Simulation summary

- zinc metasilicate (ZnSiO3) [R3c]: mBEEF average electron effective mass 0.33 m_0